Calculated properties

Within r2SCAN-L, the titanium germanide TiGe2 [No. 180] is found to have a cell volume V (9 atoms) of 143.4 Å³. Within DFT (r2SCAN), the barium strontium niobium oxide BaSrNb2O6 [No. 225] is found to have a cell volume V of 539.1 Å³ and a number of atoms in the cell of 40. Within MACE-MPA-0 (machine-learned potential), the rubidium lithium arsenide RbLi2As [No. 166] is found to have a cell volume V (hexagonal axes, Z = 3) of 320.8 Å³ and a volume per atom of 26.74 Å³. Within DFT (r2SCAN), intermetallic Ni5Al [No. 189] is found to have a cell volume V of 64.99 Å³, a number of formula units Z of 1 and a volume per atom of 10.83 Å³.